Computed values

r2SCAN+rVV10 gives a thorium mononitride (100) (Fm-3m)/nickel oxide (100) (Fm-3m) stack a shortest distance across the interface of 2.38 Å and a potential step due to the interface dipole of -1.63 eV.
r2SCAN+rVV10 predicts that TiEr2S5 [I4/mmm] has a mass per unit volume of 5.95 g cm⁻³, an energy above the convex hull of competing phases of 296 meV/atom and a N(EF) of 0.24 per eV per atom.
r2SCAN predicts that YTaO4 [P21/c] has a conduction-band density-of-states effective mass of 3.7 m_e, an effective density of states for electrons at T = 300 K of 1.8e+20 per cm³, an energy difference between the first and second conduction bands of 0.00 eV, a hole effective mass of 3.6 m_e, a hole density-of-states effective mass of 6.1 m_e and a Nv at 300 K of 3.8e+20 per cm³.
r2SCAN+rVV10 gives amorphous Si74B14Al12 oxide (remark: a learned potential made the glass; this method failed its lab check; its conductivities tend to be low) a harmonic Allen-Feldman heat conductivity at 300 K of 0.883 W/m·K and a thermal diffusivity α at 300 K of 0.512 mm²/s.